SrCaHf2O6 (Pmc21) | r2SCAN | electron polaron coupling constant α 2.66 | stabilisation energy of the electron polaron 198 meV | e⁻ polaron eff. mass 1.4 m₀ | αh 4.92 | hole polaron binding energy 380 meV | mean longitudinal optical phonon energy 71 meV
monoclinic ordered CdSnAs₀.₅P₁.₅ (C2) | r2SCAN+rVV10 and r2SCAN | electron polaron coupling constant α 0.079 | stabilisation energy of the electron polaron 2.8 meV | e⁻ polaron eff. mass 0.057 m₀ | αh 0.171 | hole polaron binding energy 6.1 meV | mean longitudinal optical phonon energy 36 meV
Sc4Ti3O12 (P1) | r2SCAN | electron polaron coupling constant α 4.02 | stabilisation energy of the electron polaron 347 meV | mean longitudinal optical phonon energy 81 meV
ZnGaON (Pmc21) | r2SCAN | electron polaron coupling constant α 0.618 | stabilisation energy of the electron polaron 46 meV | e⁻ polaron eff. mass 0.21 m₀ | αh 1.81 | hole polaron binding energy 136 meV | mean longitudinal optical phonon energy 73 meV
tetragonal MgCs₂H₄ (I4/mmm) | r2SCAN | electron polaron coupling constant α 1.49 | stabilisation energy of the electron polaron 151 meV | e⁻ polaron eff. mass 0.60 m₀ | αh 2.51 | hole polaron binding energy 257 meV
moganite (SiO₂) | r2SCAN | electron polaron coupling constant α 1.61 | stabilisation energy of the electron polaron 172 meV | e⁻ polaron eff. mass 0.68 m₀ | αh 5.48 | mean longitudinal optical phonon energy 104 meV
triclinic Ti₃PdSr₄O₁₂ (P1̄) | r2SCAN | electron polaron coupling constant α 1.46 | stabilisation energy of the electron polaron 110 meV | e⁻ polaron eff. mass 0.54 m₀ | mean longitudinal optical phonon energy 74 meV
monoclinic Ga₃LaCaOS₆ (P2₁) | r2SCAN | electron polaron coupling constant α 1.64 | stabilisation energy of the electron polaron 63 meV | e⁻ polaron eff. mass 0.87 m₀ | mean longitudinal optical phonon energy 38 meV
ThOTe (P4/nmm) | r2SCAN | electron polaron coupling constant α 1.18 | stabilisation energy of the electron polaron 42 meV | e⁻ polaron eff. mass 0.62 m₀ | αh 1.13 | hole polaron binding energy 40 meV | polaron mass for holes 0.58 m₀
TeSO5 (P-1) | r2SCAN+rVV10 and r2SCAN | electron polaron coupling constant α 7.90 | mean longitudinal optical phonon energy 53 meV
wurtz-kesterite SnZnLi₂S₄ | r2SCAN | electron polaron coupling constant α 0.951 | stabilisation energy of the electron polaron 42 meV | e⁻ polaron eff. mass 0.52 m₀ | αh 1.57 | hole polaron binding energy 70 meV | mean longitudinal optical phonon energy 44 meV
Mg2SiO4 (P-3m1) | r2SCAN | electron polaron coupling constant α 2.06 | stabilisation energy of the electron polaron 168 meV | e⁻ polaron eff. mass 0.63 m₀ | αh 6.32 | mean longitudinal optical phonon energy 79 meV
monoclinic WNb₁₂O₃₃ (C2) | r2SCAN | electron polaron coupling constant α 2.37 | stabilisation energy of the electron polaron 199 meV | mean longitudinal optical phonon energy 81 meV
SeO2 (P42/mbc) | r2SCAN+rVV10 and r2SCAN | electron polaron coupling constant α 1.83 | stabilisation energy of the electron polaron 123 meV | e⁻ polaron eff. mass 1.0 m₀ | αh 2.75 | hole polaron binding energy 188 meV | polaron mass for holes 2.9 m₀
trigonal TiTl₂F₆ (P3̄m1) | r2SCAN | electron polaron coupling constant α 18.8 | mean longitudinal optical phonon energy 29 meV
orthorhombic SrB₂Se₆ (Cmc2₁) | r2SCAN+rVV10 and r2SCAN | electron polaron coupling constant α 1.85 | stabilisation energy of the electron polaron 32 meV | e⁻ polaron eff. mass 1.3 m₀ | mean longitudinal optical phonon energy 16 meV
tetragonal La₂SeSF₂ (P4mm) | r2SCAN | electron polaron coupling constant α 1.73 | stabilisation energy of the electron polaron 67 meV | e⁻ polaron eff. mass 0.67 m₀ | αh 3.41 | hole polaron binding energy 134 meV | mean longitudinal optical phonon energy 38 meV
trigonal TiZnN₂ (P3m1) | r2SCAN | electron polaron coupling constant α 1.96 | stabilisation energy of the electron polaron 121 meV | e⁻ polaron eff. mass 2.9 m₀ | αh 1.03 | hole polaron binding energy 61 meV | polaron mass for holes 0.62 m₀
Ba2In2O5 (I-42m) | r2SCAN | electron polaron coupling constant α 1.86 | stabilisation energy of the electron polaron 94 meV | e⁻ polaron eff. mass 0.53 m₀ | αh 4.44 | hole polaron binding energy 233 meV | polaron mass for holes 6.7 m₀
orthorhombic ordered Mg₀.₇₅Cd₀.₂₅O (Pmn2₁) | r2SCAN | electron polaron coupling constant α 1.23 | stabilisation energy of the electron polaron 93 meV | e⁻ polaron eff. mass 0.43 m₀ | αh 3.79 | hole polaron binding energy 301 meV | mean longitudinal optical phonon energy 74 meV
Ca8N4S (F-43m) | r2SCAN | electron polaron coupling constant α 1.34 | stabilisation energy of the electron polaron 67 meV | e⁻ polaron eff. mass 1.8 m₀ | αh 2.04 | hole polaron binding energy 103 meV
rhombohedral SnGeO₃ (R3̄) | r2SCAN | electron polaron coupling constant α 3.20 | stabilisation energy of the electron polaron 126 meV | e⁻ polaron eff. mass 1.3 m₀ | αh 4.65 | hole polaron binding energy 187 meV | polaron mass for holes 4.3 m₀
rhombohedral SnBi₃Ag₃S₈ (R3̄m) | r2SCAN | electron polaron coupling constant α 1.26 | stabilisation energy of the electron polaron 32 meV | e⁻ polaron eff. mass 0.91 m₀ | αh 0.954 | hole polaron binding energy 25 meV | polaron mass for holes 0.43 m₀
tetragonal BaGe₂As₂ (P4₂mc) | r2SCAN+rVV10 and r2SCAN | electron polaron coupling constant α 0.464 | stabilisation energy of the electron polaron 7.9 meV | e⁻ polaron eff. mass 0.31 m₀ | αh 0.443 | hole polaron binding energy 7.5 meV | polaron mass for holes 0.29 m₀